Simulation summary

cadmium zirconium oxide (Cd2Zr3O8) (C2/m), -1.6% uniaxial strain along [001]; r2SCAN (remark: without LO-TO splitting); highest-frequency Γ mode without LO–TO splitting 660 cm-1
ordered BeZnS0.5Te1.5 (P-4m2); MACE-MPA-0 (machine-learned potential) (remark: without LO-TO splitting); highest-frequency Γ mode without LO–TO splitting 473 cm-1
PbAlO2H2F3 (P-1); r²SCAN+rVV10 (remark: without LO-TO splitting); highest-frequency Γ mode without LO–TO splitting 3497 cm-1
CsZnScF6 (P312); PBEsol (remark: without LO-TO splitting); highest-frequency Γ mode without LO–TO splitting 482 cm-1